Simulation summary

Compound & Symmetry & System & Functional & Remark & Cleavage energy [J m⁻²] \\
\hline
monoclinic Sn$_{2}$S$_{3}$Se & Pm, No. 6 & freestanding sheet, 2-layer & PBE+D3(BJ) & - & 0.3 \\
SnCuO2 & P4mm & sheet, 3 layers & PBE+D3(BJ) & doubtful & 0.4 \\